Compound; Symmetry; Method; Electron spin polarisation at εF [%]
tetragonal NiCuIO6; P42nm, tetragonal; DFT (r2SCAN); -100